First-principles data

Calculations on a N self-interstitial in YSc5N6 in C2/m, monoclinic with r2SCAN with HSE06 band edges (remark: further charges may be stable) yield a (+2/+1) level's depth below the conduction band minimum of 0.88 eV, a (+1/-1) level relative to the valence band maximum of 0.45 eV and a (+1/-1) level's depth below the conduction band minimum of 0.50 eV. Calculations on N at the O position in hexagonal InGaO3 in P63/mmc, hexagonal (site multiplicity 2, Wyckoff letter b, coordinates 0, 0, 0.25) with r2SCAN with HSE06 band edges yield a (+3/+2) level's depth below the conduction band minimum of 2.56 eV, a (0/-1) level relative to the valence band maximum of 2.77 eV and a (0/-1) level's depth below the conduction band minimum of 0.51 eV.